Simulation summary

Formula & Space group & Case & Functional & Result \\
\hline
Ti$_{2}$Br$_{5}$Cl & Amm2, No. 38 & same cell size and shape as Zr$_{2}$Br$_{5}$Cl & r²SCAN+D3(BJ) & ⟨d$_{NN}$⟩ 2.520 Å; mean distance between the titanium site and the 8 closest atoms 2.693 Å \\
nickel dioxide & P6$_{3}$mc, No. 186 & ε$_{biax}$ = +1.5% in the (0001) plane, all other strains zero & HSE06+D3 & ⟨d$_{NN}$⟩ 1.859 Å; minimum first-shell distance around Ni 1.859 Å; longest center-to-vertex distance in the Ni coordination polyhedron 1.859 Å \\